Calculated properties

Pd7W in I4/mmm
functional: PET-MAD-S 1.6 (machine-learned potential)
unit-cell volume (16 atoms): 238.8 Å³

CuBr2 (cupric bromide) in C2/m
functional: r2SCAN+D3(BJ)
unit-cell volume: 147.6 Å³
number of atoms in the cell: 6

Al5Cu2Li3Se4S6 in C222
functional: HSE06 hybrid DFT
unit-cell volume (Z = 2): 815.6 Å³

Be4BO4N in R3m
functional: HSEsol
unit-cell volume (hexagonal axes): 194.7 Å³
number of formula units Z: 3

AuRhBa2 in P21/m
functional: r2SCAN meta-GGA
unit-cell volume: 245.6 Å³
number of atoms in the cell: 8
volume per atom: 30.70 Å³

Nb2C in Pnma
functional: PBE+D3
unit-cell volume: 164.8 Å³
number of formula units Z: 4

Bi3AsSe6 in R3m
functional: GFN1-xTB (tight binding)
unit-cell volume (hexagonal axes, Z = 3): 740.5 Å³

Ir2Ni11B12 in C2/m
functional: r2SCAN meta-GGA
unit-cell volume: 839.0 Å³
number of atoms in the cell: 100
volume per atom: 8.390 Å³